Simulation summary

CoAl4B2O10 [P2_1/c, no. 14] by r2SCAN+U => highest phonon frequency 1180 cm-1, highest longitudinal phonon frequency at gamma 1174 cm-1, mean phonon frequency 541 cm-1, Debye temperature of the mean phonon frequency 1037 K, widest phonon gap 8 cm-1, zero point energy 100.5 meV/atom
Ti5GaSb2 [I4/mcm] by DFT-r2SCAN => highest phonon frequency 341 cm-1, mean phonon frequency 192 cm-1, Debye temperature of the mean phonon frequency 369 K, widest phonon gap 0 cm-1, zero point energy 35.8 meV/atom, isochoric specific heat at 298 K 0.334 J/(g K)
C5HF4N [Pnma, no. 62] by r2SCAN+rVV10 => highest phonon frequency 3242 cm-1, mean phonon frequency 762 cm-1, Debye temperature of the mean phonon frequency 1461 K, widest phonon gap 1579 cm-1, zero point energy 141.6 meV/atom, isochoric specific heat at 298 K 0.927 J/(g K)
Ba4Mn3O7(BO3) [Amm2, no. 38] by r2SCAN+U => highest phonon frequency 1318 cm-1, highest longitudinal phonon frequency at gamma 1318 cm-1, mean phonon frequency 332 cm-1, Debye temperature of the mean phonon frequency 638 K, widest phonon gap 233 cm-1, zero point energy 61.8 meV/atom
NaHgF3 [P2_13, no. 198] by DFT-r2SCAN => highest phonon frequency 415 cm-1, highest longitudinal phonon frequency at gamma 413 cm-1, mean phonon frequency 195 cm-1, Debye temperature of the mean phonon frequency 375 K, widest phonon gap 32 cm-1, zero point energy 36.3 meV/atom
Mg3PdO2(BO3)2 [C2/m, no. 12] by DFT-r2SCAN => highest phonon frequency 1535 cm-1, highest longitudinal phonon frequency at gamma 1483 cm-1, mean phonon frequency 513 cm-1, Debye temperature of the mean phonon frequency 984 K, widest phonon gap 173 cm-1, zero point energy 95.4 meV/atom
SrNi4O8 [R-3m, no. 166] by r2SCAN+U => highest phonon frequency 672 cm-1, highest longitudinal phonon frequency at gamma 668 cm-1, mean phonon frequency 417 cm-1, Debye temperature of the mean phonon frequency 801 K, widest phonon gap 0 cm-1, zero point energy 77.6 meV/atom
MgZn2F6 [P4_2/mnm, no. 136] by DFT-r2SCAN => highest phonon frequency 554 cm-1, highest longitudinal phonon frequency at gamma 554 cm-1, mean phonon frequency 279 cm-1, Debye temperature of the mean phonon frequency 536 K, widest phonon gap 0 cm-1, zero point energy 51.9 meV/atom
Li3AlSiO5 [Pna21] by DFT-r2SCAN => highest phonon frequency 1096 cm-1, highest longitudinal phonon frequency at gamma 1096 cm-1, mean phonon frequency 483 cm-1, Debye temperature of the mean phonon frequency 927 K, widest phonon gap 50 cm-1, zero point energy 89.9 meV/atom
Ba4PdP2 [I-42d, no. 122] by r2SCAN+rVV10 => highest phonon frequency 251 cm-1, highest longitudinal phonon frequency at gamma 251 cm-1, mean phonon frequency 104 cm-1, Debye temperature of the mean phonon frequency 199 K, widest phonon gap 12 cm-1, zero point energy 19.3 meV/atom
LiClO4·H2O [C2/c, no. 15] by DFT-r2SCAN => highest phonon frequency 3707 cm-1, highest longitudinal phonon frequency at gamma 3707 cm-1, mean phonon frequency 746 cm-1, Debye temperature of the mean phonon frequency 1431 K, widest phonon gap 1989 cm-1, zero point energy 138.8 meV/atom
Na2ZnPt2O6 [C2/m, no. 12] by DFT-r2SCAN => highest phonon frequency 633 cm-1, highest longitudinal phonon frequency at gamma 633 cm-1, mean phonon frequency 346 cm-1, Debye temperature of the mean phonon frequency 664 K, widest phonon gap 53 cm-1, zero point energy 64.4 meV/atom